Computed values

We ran SevenNet-l3i5 (machine-learned potential) on SnGe3S4 in Cmmm and found that its cell volume V (16 atoms) is 343.6 Å³.
We ran PET-OMat-S+D3(BJ) (machine-learned potential) on Hf3S4Se2 in C2/m and found that its cell volume V (18 atoms) is 405.8 Å³.
When Ir7Ni5 intermetallic in Pmm2, orthorhombic is calculated with SevenNet-l3i5 (machine-learned potential), the cell volume V (Z = 1) is 160.4 Å³ and the volume per atom is 13.37 Å³.
When NaBa3SiS3 in I-43m, cubic is calculated with DFT-r2SCAN, the cell volume V is 1999 Å³ and the number of atoms in the cell is 64.
When LaHfPd6 in Fm-3m is calculated with DFT-r2SCAN, the cell volume V is 544.6 Å³ and the number of atoms in the cell is 32.
When InGa5As6 in P31m is calculated with MACE-MPA-0 (machine-learned potential), the cell volume V (12 atoms) is 296.7 Å³.
When the rubidium gold chloride Rb4AuCl3 in Pm-3m, cubic is calculated with AM05, the cell volume V (Z = 1) is 308.6 Å³ and the volume per atom is 38.58 Å³.
We ran DFT (LDA) on Pb2OSe in P-4m2 and found that its cell volume V (Z = 1) is 89.45 Å³.
We ran r²SCAN+U on yttrium iron garnet (YIG) and found that its cell volume V (160 atoms) is 1904 Å³.
We ran r²SCAN+rVV10 on AlSiCN in P3m1, trigonal and found that its cell volume V (4 atoms) is 41.40 Å³.
When calcium fluoroberyllate in I41/amd, tetragonal is calculated with DFT-r2SCAN, the cell volume V (Z = 4) is 287.5 Å³.
When HfZr2Bi3 intermetallic in Cmcm, orthorhombic is calculated with DFT-r2SCAN, the cell volume V is 601.9 Å³ and the number of formula units Z is 4.
We ran r²SCAN+rVV10 on LiHI in Immm, orthorhombic and found that its cell volume V (Z = 4) is 312.0 Å³.
We ran DFT-r2SCAN on the palladium selenide Pd3Se in Cmcm, orthorhombic and found that its cell volume V is 266.6 Å³ and its number of formula units Z is 4.
We ran DFT-r2SCAN on the sodium copper manganese oxide Na4CuMn5O10 in C2/m, monoclinic and found that its cell volume V (Z = 2) is 430.0 Å³.
When Sc2Rh4IrP2 in P4/mmm is calculated with DFT-PBEsol, the cell volume V (Z = 1) is 131.5 Å³.